Simulation summary

rhombohedral YLa (R-3m) by r2SCAN => cell volume (hexagonal axes) 209.0 Å³, number of formula units Z 3, volume per atom 34.84 Å³